DFT results

DFT-r2SCAN predicts that Pt₃Ag (I4/mmm, tetragonal) (remark: doubtful) has a Drude plasma energy (along c) of 4.752 eV.